- Zr4PdAg (Cmmm): DFT (PBEsol) volume of the unit cell 240.1 Å³, number of atoms in the cell 12
- Ag5H4F (C2/m): DFT (PBEsol) volume of the unit cell 220.2 Å³, number of atoms in the cell 20
- rhombohedral Ca₄Cu₃P₃ (R3m): r2SCAN meta-GGA volume of the unit cell (hexagonal axes) 630.6 Å³, number of atoms in the cell 30
- Cd2SO (P4/mmm): r2SCAN meta-GGA volume of the unit cell (4 atoms) 67.07 Å³
- orthorhombic NiReS₄ (Cmmm): PET-OMat-S (machine-learned potential) volume of the unit cell 208.1 Å³, number of atoms in the cell 12
- cubic LiMgPtSb (F-43m): DFT (PBEsol) volume of the unit cell 269.5 Å³, number of formula units Z 4
- orthorhombic AlB₃AsSb₃ (Pmm2): DFT (PBEsol) volume of the unit cell (8 atoms) 153.2 Å³, volume per atom 19.15 Å³
- cubic ScIrNiIn (F-43m): DFT-LDA volume of the unit cell 245.8 Å³, number of formula units Z 4, volume per atom 15.36 Å³
- orthorhombic PmAlO₃ (Pnma): r2SCAN meta-GGA volume of the unit cell (Z = 4) 210.0 Å³
- orthorhombic GeSb₂SeTe₃ (Imm2): r2SCAN+SOC volume of the unit cell (Z = 2) 448.5 Å³
- triclinic Pb₈BeMn₈O₁₁(BO₃)₇ (P1): r2SCAN+U volume of the unit cell 691.6 Å³, number of atoms in the cell 56
- tetragonal RuSi₃C₂ (P-4m2): r2SCAN meta-GGA volume of the unit cell 67.20 Å³, number of atoms in the cell 6